DFT results

formula, symmetry, functional, remark, result
rhombohedral ScAlGa2O6, R3, GGA-PBEsol, -, "unit cell volume (hexagonal axes, 30 atoms) 297.4 Å³; volume per atom 9.913 Å³"
orthorhombic Ni2PtPd, Pmmm, GGA-PBEsol, -, unit cell volume (4 atoms) 51.05 Å³
monoclinic RbNaFe2Br8, C2/m, r2SCAN+U+rVV10, -, unit cell volume 821.3 Å³; number of atoms in the cell 24; volume per atom 34.22 Å³
vacancy-ordered double perovskite rubidium hexabromoplatinate, -, r2SCAN+rVV10, -, unit cell volume (Z = 4) 1108 Å³
MgMnZn6, Amm2, PET-OMat-S (machine-learned potential), doubtful: it relaxed to a cell whose proportions differ from the given one's by over 8%, unit cell volume 243.5 Å³; number of formula units Z 2; volume per atom 15.22 Å³
cubic CaAg2In, Fm-3m, HISS, -, unit cell volume (Z = 4) 351.8 Å³
TlCrBrCl2, P4/mmm, r2SCAN+U+rVV10, -, unit cell volume 126.3 Å³; number of atoms in the cell 5
cubic BaSrZrSnO6, F-43m, GGA-PBE, -, unit cell volume (40 atoms) 579.4 Å³; volume per atom 14.48 Å³
Lu5Zn2N5, I4/mmm, r2SCAN+rVV10, -, unit cell volume (24 atoms) 321.4 Å³
monoclinic VWSb4, Cm, HSE, -, unit cell volume 248.3 Å³; number of formula units Z 2
NbTaCo3Ir, R3m, GGA-PBEsol, -, "unit cell volume (hexagonal axes, 18 atoms) 235.6 Å³"
orthorhombic GaAl2As3, Imm2, SCAN+rVV10, -, unit cell volume 272.2 Å³; number of atoms in the cell 12